## tetragonal Gd2CuO4 in I4/mmm, ε_[100] = -1.6%, uniaxial
HSE06 hybrid DFT results
magnetic moment per atom: 1.99 μ_B/atom

## β-Ga2O3 in C2/m, Be on Ga's site next to Cl on O's site
PBE0 results
(2+/+) level relative to the valence band maximum: 0.73 eV
(+/0) level relative to the valence band maximum: 0.94 eV